Computed values

Q: What does DFT (PBEsol) give for Cd2SeTe (P-4m2)?
A: The unit cell volume is 123.4 Å³ and the number of formula units Z is 1.

Task: estimate the r2SCAN+D3(BJ) result for GaAl3InBAs6 (Cm).
Answer: unit cell volume (Z = 2) 523.5 Å³

Task: estimate the HSE06 hybrid DFT result for Mg2Cd3S4Se (R3m).
Answer: unit cell volume (hexagonal axes) 751.0 Å³ and number of atoms in the cell 30

Task: estimate the MACE-MPA-0 (machine-learned potential) result for ZrTi3Si4 (Pm).
Answer: unit cell volume 124.5 Å³ and number of formula units Z 1

Q: What does r2SCAN+rVV10 give for HfSeS (P2/m)?
A: The unit cell volume (Z = 6) is 565.9 Å³ and the volume per atom is 31.44 Å³.

Task: estimate the r2SCAN meta-GGA result for Ba2IrO3 (Immm).
Answer: unit cell volume 209.4 Å³ and number of atoms in the cell 12

Task: estimate the r2SCAN meta-GGA result for AlTiSbO6 (P42nm).
Answer: unit cell volume 185.2 Å³ and number of formula units Z 2

Q: What does PET-OMAD-S (machine-learned potential) give for Y2TaNbSe8 (C2)?
A: The unit cell volume is 572.2 Å³, the number of formula units Z is 2 and the volume per atom is 23.84 Å³.

Task: estimate the DFT (PBEsol) result for In2GaAs3 (Imm2).
Answer: unit cell volume (12 atoms) 315.4 Å³ and volume per atom 26.28 Å³

Q: What does MACE-MPA-0 (machine-learned potential) give for Cr7Sn (Pm-3)?
A: The unit cell volume (Z = 1) is 100.8 Å³.

Q: What does r2SCAN meta-GGA give for ScZrNi4Al2 (P-6m2)?
A: The unit cell volume (8 atoms) is 115.4 Å³ and the volume per atom is 14.42 Å³.

Q: What does r2SCAN meta-GGA give for UPt2In (I4/mmm)?
A: The unit cell volume (Z = 2) is 160.0 Å³ and the volume per atom is 20.00 Å³.